Computed values

DFT-r2SCAN run on MgTi4 (Immm) finished: formation energy relative to the convex hull = 95 meV per atom, cohesive energy E_c = 3.99 eV atom⁻¹, electronic DOS g(E_F) = 0.76 per eV per atom, band-structure Sommerfeld coefficient γ_band = 9.00 mJ/(mol K²), mass density = 3.89 g cm⁻³